## LiCdZn [P3m1]
DFT (r2SCAN) results
integrated solar absorptance A_sol of an optically flat surface: 27 %
LSPR quality factor −ε′/ε″ (λ = 300 nm): 2.24
reflectivity at 300 nm: 79 %
luminous transmittance in daylight (10 nm film): 26 %
absolute reflectance anisotropy between polarizations at 300 nm: 10 points

## Cs2PbO2 (cesium lead oxide) [P-1, No. 2]
derived from G0W0@HSE06 results
band gap increase from HSE06 to G0W0: 0.98 eV

## half-Heusler BiCoZr, neutral Bi-on-Co antisite, 24-atom cell, from the pure elements
MACE-MPA-0 (machine-learned potential) results
formation enthalpy: 5.92 eV

## CsMnCrF6 (cesium manganese chromium fluoride) [F-43m, No. 216]
DFT-PBE results
highest magnetic moment on any atom: 4.21 μ_B
μ_0M_s: 0.65 T
E(lowest non-FM order) − E(FM): 11 meV per magnetic atom